Simulation summary

* BaCaMgAsP (#36): r2SCAN (remark: signs depend on the cell's orientation) second harmonic generation (SHG) coefficient d33 -42.1 pm/V, second harmonic generation (SHG) coefficient d31 -4.23 pm/V, second harmonic generation (SHG) coefficient d32 -0.48 pm/V
* LaAg2BiO2S2 (#99): r2SCAN (remark: signs depend on the cell's orientation) second harmonic generation (SHG) coefficient d31 53.6 pm/V, second harmonic generation (SHG) coefficient d33 -10.4 pm/V